Simulation summary

r²SCAN gives monoclinic CsRbBa3Mo3Re2O20 (C2) a volume of the conventional unit cell of 1094 Å³, a number of formula units Z of 2 and a volume per atom of 18.23 Å³.
r²SCAN gives BaP4O11 (P21/c) a volume of the conventional unit cell of 1135 Å³ and a number of formula units Z of 4.
r²SCAN+rVV10 predicts that monoclinic Cs3AlP2 (P21/c) has a volume of the conventional unit cell of 1791 Å³ and a number of atoms in the cell of 48.
r²SCAN+rVV10 predicts that triclinic TaO2Cl2 (P-1) has a volume of the conventional unit cell (Z = 2) of 200.8 Å³ and a volume per atom of 20.08 Å³.
HSEsol predicts that LiGaSeS (I212121) has a volume of the conventional unit cell of 336.5 Å³, a number of atoms in the cell of 16 and a volume per atom of 21.03 Å³.
r²SCAN predicts that tetragonal KCdI2Br (P4/mmm) has a volume of the conventional unit cell of 193.7 Å³, a number of formula units Z of 1 and a volume per atom of 38.74 Å³.
r²SCAN+rVV10 predicts that beta-FeSe (P4/nmm) (remark: doubtful: the cells may be in different spin or electronic states, so their differences needn't come from the stated change) has a volume of the conventional unit cell of 72.47 Å³ and a number of formula units Z of 2.
r²SCAN gives Hg3CdSe2Te2 (Cm) a volume of the conventional unit cell (16 atoms) of 518.7 Å³.
CHGNet 0.3.0 (machine-learned potential) gives TaVSe5 (I4mm) a volume of the conventional unit cell (Z = 2) of 551.7 Å³.
r²SCAN gives In3NSb2 (P3m1) a volume of the conventional unit cell of 336.7 Å³ and a number of formula units Z of 2.
GGA-PBEsol gives cubic PdGe (P213) a volume of the conventional unit cell (Z = 4) of 123.2 Å³.
GGA-PBEsol predicts that tetragonal Ge2SiC (P-4m2) has a volume of the conventional unit cell (4 atoms) of 65.10 Å³.